First-principles data

SCAN+rVV10 predicts that Cs2AuI [R3m] has a volume of 51.0 Å³/atom.
r2SCAN meta-GGA predicts that monoclinic GaIn3Ca3 [#12] has an elastic stiffness C46 of 1.9 GPa.
r2SCAN with spin–orbit coupling gives conduction electrons in orthorhombic Sn4CaTe5 [#71] (remark: The undoped crystal's own electrons and holes change the coefficient by 10 μV/K or more up to 10¹⁸ per cm³ at 600 K and up to 10¹⁹ at 900 K, and the second set's often at heavier doping and lower temperature too. Those values, of which some even have their sign reversed, hang on the gap, and on giving electrons and holes the same relaxation time. r2SCAN usually makes a gap too narrow. HSE06 gives these bands a gap of 0.40 eV) a thermopower at 300 K for a doping level of 1e+18 cm⁻³ of -319 μV/K, a thermopower at 300 K for a doping level of 1e+19 cm⁻³ of -181 μV/K, a thermopower at 300 K for a doping level of 1e+20 cm⁻³ of -93 μV/K and a thermopower at 300 K for a doping level of 1e+21 cm⁻³ of -43 μV/K.
r2SCAN meta-GGA gives orthorhombic Ga7Co5La [#44] an electronic density of states at the Fermi level N(E_F) of 0.39 per eV per atom.
r2SCAN meta-GGA gives orthorhombic europium thioaluminate [#66] a heat of formation of -1.66 eV atom⁻¹.
r2SCAN and r2SCAN+rVV10 predicts that monoclinic SnI2O6F2 [#4] has a maximum polar LO phonon wavenumber of 858 cm^-1.
r2SCAN+rVV10 predicts that monoclinic C10H10Br2O6 [#9] has a CBM effective mass of 6.00 m0.
r2SCAN+rVV10 gives monoclinic Hf2InTe4 [#10] a position of the reflectivity dip of 420 nm and a reflectivity at the bottom of the spectral dip of 31 %.